Within DFT (r2SCAN), orthorhombic BiNi5Y12 in Immm is found to have a net magnetization of 0.03 μB/atom.